orthorhombic Y4AsBiSb2 (space group Cmmm, #65) / r²SCAN / cell volume V (16 atoms): 463.1 Å³
Y5Si2O12 (space group C2/m) / MACE-MPA-0 (machine-learned potential) / cell volume V (Z = 2): 481.8 Å³
tetragonal SrMgCu (space group P4/nmm, #129) / HSE06 / cell volume V: 164.2 Å³ / number of formula units Z: 2
trigonal CaLaNi2As2 (space group P-3m1, #164) / HSE06 / cell volume V: 119.0 Å³ / number of formula units Z: 1
Rh10NiPt (space group I4/mmm) / vdW-DF2 / cell volume V: 365.7 Å³ / number of formula units Z: 2
antifluorite dimagnesium carbide / r²SCAN / cell volume V (12 atoms): 159.4 Å³ / volume per atom: 13.28 Å³
cubic Ba2LaPO6 (space group Fm-3m, #225) / GGA-PBEsol / cell volume V (Z = 4): 549.6 Å³
tetragonal BiSi2NbO8 (space group I-4m2, #119) / GGA-PBEsol / cell volume V (24 atoms): 282.4 Å³
orthorhombic WCrMn (space group Imma, #74) / GGA-PBEsol / cell volume V: 148.9 Å³ / number of formula units Z: 4
Ga3PAsSb (space group Imm2) / PET-OMAD-S (machine-learned potential) / cell volume V (12 atoms): 282.8 Å³
orthorhombic Ba3MgAu5 (space group Pmmn, #59) / r²SCAN / cell volume V (18 atoms): 521.1 Å³
tetragonal TiCuSi2 (space group P4/nmm, #129) / r²SCAN / cell volume V: 108.7 Å³ / number of formula units Z: 2
Ti6IrCu (space group P21/m) / r²SCAN / cell volume V (32 atoms): 502.1 Å³
Dy2MoO6 (space group P2/c) / r²SCAN / cell volume V: 443.9 Å³ / number of formula units Z: 4
hexagonal ScCuSi (space group P-62m, #189) / GGA-PBE / cell volume V (Z = 3): 141.2 Å³ / volume per atom: 15.69 Å³
orthorhombic CaZn3S2Se2 (space group Amm2, #38) / r2SCAN+rVV10 / cell volume V (16 atoms): 358.0 Å³ / volume per atom: 22.37 Å³